Cu6Te3S [#16] by r2SCAN+rVV10 → unit cell volume 368.4 Å³, number of atoms in the cell 20
La6Mg3Zn [#11] by r²SCAN → cell volume 627.0 Å³, number of formula units Z 2
TiCoSi [#62] by PBEsol → volume of the unit cell 151.6 Å³, number of atoms in the cell 12, volume per atom 12.63 Å³
Be4IrTl [F-43m] by r²SCAN → conventional cell volume (24 atoms) 266.8 Å³, volume per atom 11.11 Å³
Sc3Co5B2 [#127] by PBE → unit cell volume 240.4 Å³, number of formula units Z 2
LiInS2 [#140] by optB88-vdW → unit cell volume (Z = 4) 342.2 Å³, volume per atom 21.39 Å³
Sc2GaN3 [P-3m1] by BLYP → volume of the conventional unit cell (6 atoms) 67.75 Å³
Ca3MgAg2 [#123] by PET-MAD-S 1.6 (machine-learned potential) → unit cell volume (6 atoms) 162.2 Å³, volume per atom 27.03 Å³